compound	space group	system	functional	longest distance from Se to its first shell of neighbours [Å]	change in volume [%]
Hf2TiSSe5	Cm	at 6 GPa	r2SCAN+D3(BJ)	2.631	-11.44